First-principles data

formula & space group & case & theory & remark & energy of defect formation with the Fermi level at the gap centre [eV] \\
\hline
Ga5As3S3 & Pmm2 & antisite As on the S sublattice, Wyckoff position 2h (0.5, 0.34, 0.27), at the chemical potential limit most favourable to the defect & r²SCAN with HSE06 band edges & further charges may be stable & 0.51 \\
YBiO3 & R3c & Sn on Bi's site, in the growth that favours it most & r²SCAN with HSE06 band edges & - & 1.28 \\
CdAg2GeTe3Se & Cm & Se vacancy, under the most favorable growth conditions for the defect & r²SCAN+rVV10 with HSE06 band edges & further charges may be stable & 1.65 \\
SrSi7N10 & Pc & interstitial N, under the most favorable growth conditions for the defect & r²SCAN with HSE06 band edges & - & 4.12 \\
Ir2GaBiS6 & P2_1/m & S vacancy, Wyckoff site 2e at 0.05, 0.25, 0.8, growth conditions giving the lowest defect formation energy & r²SCAN with HSE06 band edges & further charges may be stable & 1.11 \\
Al2CuAgTe4 & I-42m & Sr-for-Ag substitution, under the most favorable growth conditions for the defect & r²SCAN+rVV10 with HSE06 band edges & - & 2.30 \\
chalcopyrite-type CuPN2 & - & Li-for-Cu substitution, in equilibrium with the host's decomposition products & r²SCAN with HSE06 band edges & - & 0.07 \\
MgCu2SiTe3S & Cm & H in an interstitial position, under the most favorable growth conditions for the defect & r²SCAN+rVV10 with HSE06 band edges & - & 1.23 \\
Lu2O3 & Ia-3 & F on O's site, in the growth that favours it most & r²SCAN with HSE06 band edges & further charges may be stable & -1.36 \\
Mg2GaPN4 & Pmn21 & Ga on N's site, site 4b at 0.22 0.81 0.09, in the growth that favours it most & r²SCAN with HSE06 band edges & further charges may be stable & 5.01 \\
Sb2S3 & C2/m & N-for-S substitution, 4i site at (0.29, 0, 0.37), under the growth conditions most favorable for the defect & r²SCAN+rVV10 with HSE06 band edges & further charges may be stable & 2.26 \\
TiSrO3 & R-3c & Sr vacancy, under the most favorable growth conditions for the defect & r²SCAN with HSE06 band edges & further charges may be stable; By its imaginary polar vibration the perfect crystal would distort at 0 K, and these numbers are for the undistorted form & 1.21 \\